{"compound": "C3H3NO2S2", "space_group": "P21/c", "method": "r2SCAN+rVV10", "volume of the conventional unit cell (Z = 4) [Å³]": 516.6, "volume per atom [Å³]": 11.74}